amorphous Ge27Si22Sb12Se39 / r2SCAN+rVV10 (remark: a learned potential made the glass; this method failed its lab check; its conductivities tend to be low) / Allen–Feldman thermal conductivity κ_AF at room temperature 0.189 W/mK / D_th at room temperature 0.135 mm²/s
ilmenite BiAgO3 / DFT (r2SCAN) / mean Bader effective charge Q_B of Ag 0.78 e / mean Bader effective charge Q_B of Bi 2.48 e / mean Bader effective charge Q_B of O -1.08 e
SnCdSbP (space group Cc), holes / r2SCAN + SOC (remark: The undoped crystal's own electrons and holes change the coefficient by 10 μV/K or more up to 10¹⁸ per cm³ at 600 K and up to 10¹⁹ at 900 K, and the second set's often at heavier doping and lower temperature too. Those values, of which some even have their sign reversed, hang on the gap, and on giving electrons and holes the same relaxation time. r2SCAN usually makes a gap too narrow. HSE06 gives these bands a gap of 0.56 eV) / S (600 K, doping 1e+18 cm⁻³) 165 μV/K / S (600 K, doping 1e+19 cm⁻³) 316 μV/K / S (600 K, doping 1e+20 cm⁻³) 172 μV/K / S (600 K, doping 1e+21 cm⁻³) 73 μV/K
W2Y5O12 (space group C2/m) / r2SCAN+U / m(W) 0.18 μB
SnKS3 (space group P-1), biaxial ε_∥ = -1.5%, (001) plane / RS-DDH / theoretical min. direct gap 3.082 eV
FeCa4N4(001) slab (space group Ibca), top layer N, then 2 Ca / DFT (r2SCAN) / surface LUMO depth below the bulk conduction band minimum 0.24 eV / mean in-plane tensile surface stress 0.3 N/m
Ni6In5Sn (space group R32), +2.25% shear strain between [0001] and [1-100] / DFT (LDA) / DOS within ~0.4 eV of E_F 0.549 states/eV per atom
Au6CaSr5 (space group Immm) / DFT (r2SCAN) / DOS at the Fermi level (SOC included) 0.65 per eV per atom